We ran r2SCAN meta-GGA on a nitrogen interstitial defect in titanium oxide Ti5O2 [C2/c] and found that its Eb of one added N atom is 3.67 eV, its partial atomic volume of a single added N atom is 1.7 Å^3 and its change in total magnetic moment of the cell on adding one N atom is 0.00 μB.
When FeV3Sb2(PO4)6 [P1] is calculated with r2SCAN+U, the valence band effective density of states Nv at 300 K is 6e+20 cm⁻³, the separation of the two highest valence bands in the VBM spin channel is 0.04 eV and the absolute VBM↑–VBM↓ separation is 0.18 eV.
When the (10-11) surface of Si5C6 [R-3c] is calculated with r2SCAN meta-GGA (remark: may be polar), the surface formation energy is 2.66 J m⁻².
When a zirconium substitutional on indium (site 2 of 2) in super-Cmcm indium antimonide (1 in every 12 substituted) is calculated with r2SCAN meta-GGA (remark: doubtful: it includes the strain energy of another functional's geometry), the substitution energy is -0.62 eV.
We ran r2SCAN meta-GGA on the lithium manganese protactinium selenide Li3Mn2PaSe6 [C2/m] and found that its n(Mn 3d) per atom summed over filled states is 5.3, its band center ε_3d − E_VBM of occupied Mn states is -2.91 eV, its n(Pa 6d) per atom summed over filled states is 2.8, its n(Pa 5f) per atom summed over filled states is 1.7, its band center ε_5f − E_VBM of occupied Pa states is -1.48 eV and its n(Se 4p) per atom summed over filled states is 4.8.
When an oxygen vacancy in BaAl2O(BO3)2 [R32] (Wyckoff position 18f (0.03, 0.57, 0.93)) is calculated with r2SCAN with HSE06 band edges, the full width at half maximum of the emission band at 300 K for electron capture at charge +2 is 0.85 eV.
When the sodium chromium selenide NaCrSe2 [R-3m] is calculated with r2SCAN meta-GGA, the vib. free energy (50 K) is 30 meV per atom, the vib. free energy (100 K) is 27 meV per atom, the vib. free energy (200 K) is 9 meV per atom, the vib. free energy (298 K) is -20 meV per atom, the vib. free energy (600 K) is -152 meV per atom and the vib. free energy (1000 K) is -387 meV per atom.
Experimentally, InSe (P63/mmc) has an electronic permittivity of 6.7 (β, in the basal plane, 298 K, Lorentz oscillator reflectance fit). When beta-indium monoselenide is calculated with r2SCAN+rVV10 and r2SCAN, the Raman shift of the strongest line is 114 1/cm, the percentage of the total Raman spectral area in the strongest line is 91, the absolute Raman efficiency of the dominant peak is 9800 ×10⁻⁹ per cm per sr, the sum of the scattering efficiencies of all Raman lines is 11000 ×10⁻⁹ per cm per sr and the ⟨ε∞⟩ is 7.08.